When Y2Pt2Au (Immm) is calculated with optB88-vdW, the ΔEf is -1.16 eV per atom.
When NbTiSi (P-62m) is calculated with r2SCAN, the ΔEf is -0.73 eV per atom.
We ran LAK on NaCuAl2Se4 (I-4, No. 82) (remark: doubtful: it includes the strain energy of another functional's geometry) and found that its ΔEf is -0.94 eV per atom.
When B on Ge's site next to B on Ge's site in diamond-cubic Ge (Fd-3m) is calculated with HSE06, the magnetic moment (q = -2) is 0 μ_B.
When Mg2TaPt4Si3 (P-4m2, No. 115) is calculated with PET-OMat-S (machine-learned potential), the shear modulus (VRH average) is 19.55 GPa, the Young's modulus (Voigt–Reuss–Hill average) is 56.12 GPa, the C11 is 155.9 GPa, the C12 is 122.9 GPa, the C13 is 141.5 GPa and the C33 is 229.6 GPa.
When BaCu2SnSeS3 (P1, No. 1) is calculated with r2SCAN+rVV10 shifted to the HSE06 gap, the real part of the refractive index at 589 nm with the electric field 31° off the b axis is 2.54, the n (λ = 589 nm, E at 25° to a) is 3.05 and the index of refraction at 589 nm for light polarized 11° from the c-axis is 3.21.
We ran r2SCAN on CaY2Rh2 (P4/mbm, No. 127) and found that its real part ε1 of the complex permittivity for 633 nm light is -0.17 and its ε2 at 633 nm is 18.
We ran r2SCAN+rVV10 and r2SCAN on SrGaAlSe4 (P4/nbm, No. 125) and found that its wavenumber ν̃ of the most intense IR line is 240 1/cm, its intensity of the strongest infrared line is 553 km/mol, its total IR intensity is 1694 km/mol and its highest LO frequency of the IR-active modes is 419 1/cm.
We ran PET-OMat-S (machine-learned potential) on CaIrPtO6 (P312) and found that its lowest zone-centre optic mode frequency (negative when imaginary) is 158.7 1/cm.
We ran r2SCAN on Zr3NiN (Cmcm) and found that its resistivity at room temperature with current parallel to a is 28 uOhm cm, its resistivity ρb at room temperature is 34 uOhm cm and its c-axis resistivity at room temperature is 42 uOhm cm.
When Ta2Ge (Pnma, No. 62) is calculated with r2SCAN, the ΔEf is -0.38 eV per atom.
When alpha-Mg2C3 is calculated with r2SCAN, the highest LO frequency of the IR-active modes is 1853 1/cm.
We ran r2SCAN on Fe4NiPd3 (C2/m, No. 12) and found that its nearest-neighbour Fe–Fe distance is 2.51 Å, its minimum Fe–Pd interatomic distance is 2.56 Å and its minimum Fe–Ni interatomic distance is 2.58 Å.
When CaRuNiSi2 (I-4m2, No. 119) is calculated with MACE-MPA-0 (machine-learned potential), the C44 is 60.96 GPa, the ν_VRH is 0.278, the longitudinal wave speed cL in a polycrystal is 5.929 km s⁻¹, the polycrystalline transverse sound velocity is 3.288 km s⁻¹ and the θD from elastic constants is 430.1 K.
When ordered Rb0.5K0.5I (R-3m, No. 166) is calculated with r2SCAN+rVV10, the ΔEf is -1.70 eV per atom.
When Y6Zn2Ga (Immm, No. 71) is calculated with r2SCAN, the ΔEf is -0.31 eV per atom.